Crystal  Space group  System  Functional  Remark  Result
La6O5N  C2/m  -  DFT-r2SCAN  metallic, and in good metals electrons carry most of the heat  bulk/shear modulus ratio 2.00; longitudinal wave speed cL 5.46 km s⁻¹; transverse wave speed cT 2.99 km s⁻¹; average sound speed v_avg 3.33 km s⁻¹; Debye characteristic temperature 384 K; minimum lattice contribution to the thermal conductivity 0.95 W/m-K
Fe2CoPd3  P2/m  -  PET-OMat-S (machine-learned potential)  -  average volume per atom 13.7 Å3/atom
LaFe2Zn2C  P4/mmm  -  HSE12  doubtful: the cell is unstable against strain in DFT  C11 7.43 GPa; C12 127.8 GPa; C13 58.75 GPa; C33 189.3 GPa; C44 70.75 GPa
Sr2PdIrO6  C2/m  -  DFT-r2SCAN  -  one-dimensional r.m.s. amplitude of vibration of strontium atoms at 0 K 0.041 Å; one-dimensional r.m.s. amplitude of vibration of palladium atoms at 0 K 0.033 Å; one-dimensional r.m.s. amplitude of vibration of iridium atoms at 0 K 0.027 Å; one-dimensional r.m.s. amplitude of vibration of oxygen atoms at 0 K 0.058 Å
TiNb2Mo3  Cmm2  -  DFT-r2SCAN  -  electronic DOS in a window of about ±0.2 eV centered on the Fermi energy 0.966 states/eV per atom
MgPb2S3  Immm  -  DFT-HSE06  -  average volume per atom 23.7 Å3/atom
AgGa5Bi  P4/mmm  -  DFT-r2SCAN  -  NN Ag–Ga separation 2.89 Å; closest Ga–Ga contact distance 2.89 Å; NN Ga–Bi separation 3.06 Å
ordered Ta0.5Nb0.5Mo  P4/mmm  -  DFT-r2SCAN  -  lattice parameter along the a axis 3.216 Å; lattice constant c 6.436 Å
Ca2TeF2  P-3m1  -1% biaxial strain parallel to (11-20)  DFT-HSE06  -  calculated energy band gap 2.44 eV
ordered CuGa0.5Al0.5Se2  I-42m  F at the Se position (F_Se)  r2SCAN with HSE06 band edges  -  (+/0) donor level above the valence band 0.84 eV; donor ionization energy (+/0) 0.52 eV; acceptor ionization energy (0/-) 0.97 eV; (0/-) acceptor level below the conduction band 0.40 eV
LiUO2(PO4)·4H2O  P4/n  -  r2SCAN+rVV10  -  rms displacement of Li along c at 298 K 0.146 Å; rms thermal displacement of Li atoms normal to the c axis at 298 K 0.149 Å; rms displacement of U along c at 298 K 0.112 Å; rms thermal displacement of U atoms normal to the c axis at 298 K 0.087 Å; rms displacement of H along c at 298 K 0.186 Å; rms thermal displacement of H atoms normal to the c axis at 298 K 0.194 Å
SrSn2S4  Pnma  -  r2SCAN+rVV10  -  elastic tensor component C44 13.9 GPa; elastic tensor component C55 16.6 GPa; elastic tensor component C66 10.3 GPa